Cu2SiO3 (Imm2), electron transport by HSE06 + SOC → S at carrier concentration 1e+18 cm⁻³ and T = 300 K -424 μV/K, S at carrier concentration 1e+19 cm⁻³ and T = 300 K -232 μV/K, S at carrier concentration 1e+20 cm⁻³ and T = 300 K -78 μV/K
KGeAs (P63mc) by r²SCAN+rVV10 → EFG Vzz (K) -1.86 ×10²¹ V/m², ηQ(K) 0.00, magnitude of the K quadrupole coupling constant 2.71 MHz, frequency of the uppermost K NQR line 1.35 MHz, EFG Vzz (Ge) -10.2 ×10²¹ V/m², ηQ(Ge) 0.00